{"compound": "Co₂Rh₃", "space_group": "#65", "method": "hybrid DFT (HSE06)", "remark": "doubtful", "unit cell volume [Å³]": 132.4, "number of atoms in the cell": 10, "volume per atom [Å³]": 13.24}